compound & symmetry & case & theory & remark & result \\
\hline
InP$_2$RbZn & C2/m, monoclinic & - & r²SCAN & - & calculated least direct gap 1.12 eV \\
PbSi$_9$ & I$\bar{4}$, tetragonal & +1.8% shear strain between [110] and [001] & r²SCAN & doubtful & mean electron mass 0.26 m_e \\
ordered In$_{0.5}$Ga$_{0.5}$N & P$\bar{4}$m2, tetragonal & - & PET-MAD-S 1.6 (machine-learned potential) & - & volume 13.4 Å³/atom \\
CsO$_6$SbTe & Imma, orthorhombic & - & GGA-PBEsol & - & volume 15.0 Å³/atom \\
In$_2$Se$_4$SrZn & Cmc2$_1$, orthorhombic & - & r2SCAN+rVV10 & - & density 5.35 g/cm³; cohesive energy 3.46 eV/atom \\
YPaRu2 & Fm-3m & (331) surface & r²SCAN & - & surface energy 1.13 J/m2 \\
Pb2NbMoSe4 & Pmm2 & - & rev-vdW-DF2 & - & density 7.96 g/cm³; energy above competing phases 26 meV/atom; states at Fermi level 0.26 per eV per atom \\
rock-salt zinc selenide & - & - & revPBE & - & density of states within about 0.2 eV of the Fermi level 0.261 states/eV per atom; mean Fermi velocity 4.894 10⁵ m/s \\